Within DFT (r2SCAN), BaTe2O6 [Cmcm, #63] is found to have a density ρ of 6.12 g/cm^3, a formation energy ΔEcp relative to the most competing phases of -21 meV per atom and a cohesive energy of 4.30 eV atom⁻¹. Within r2SCAN+U, LiNiF4 [C2, #5] is found to have a largest atomic magnetic moment of 1.74 μ_B, a volume magnetization μ0M of 0.00 T and an energy of the lowest non-ferromagnetic order relative to the ferromagnetic state of -1 meV per magnetic atom. Na2FeO2(OH) [Cc, #9] was studied in a study of an altermagnet's splitting in HSE06 (with r2SCAN's k-mesh correction) (remark: from a coarse k-mesh), where its average altermagnetic spin splitting (HSE06) equals 0.044 eV. Sr2PBr [R-3m, #166] was studied in DFT (PBEsol), where its c13 equals 19.93 GPa, its c33 equals 46.90 GPa, its c44 equals 19.81 GPa, its VRH Poisson's ratio equals 0.243, its polycrystalline longitudinal elastic wave velocity vl equals 3.952 km/s and its transverse acoustic velocity vT in polycrystalline form equals 2.301 km/s. HgV2O6 [C2/m] was studied in DFT (r2SCAN) (remark: with a line 80% as strong at 299 cm⁻¹), where its Raman shift of the strongest line from 120 to 400 cm⁻¹ equals 170 cm-1. Al [Fm-3m] (+1.5% biaxial strain in the (001) plane) was studied in DFT (r2SCAN) (remark: doubtful: the k-mesh, or the interpolation on it, may be too coarse), where its electron-phonon resistivity at 300 K equals 2.3 μΩ-cm. Experimentally, unstrained Al (Fm-3m) has a resistivity of 2.82 μΩ cm (300 K). Within DFT (PBEsol), WNbC2 [P-6m2] is found to have an E_form of -0.23 eV atom⁻¹. Within PET-OMAD-S (machine-learned potential), ordered ScZn0.5Cd0.5 [Fm-3m, #225] is found to have an atomic volume of 19.7 Å³ per atom. Within DFT (PBEsol), SrAl2Si2 [P-3m1, #164] is found to have a c-axis resistivity–mean free path product of 100.3 10⁻¹⁶ Ω m². Within hybrid DFT (HSE06), Na2PtH4 [I4/mmm, #139] is found to have a calculated bandgap of 3.21 eV. Within r2SCAN+D4, HfNbI6 [P-62m, #189] is found to have a net magnetic moment μ of 0.25 Bohr magnetons per atom. Within DFT (r2SCAN), ScNbBe2C2 [P-6m2] is found to have an atomic volume of 9.7 Å³ per atom.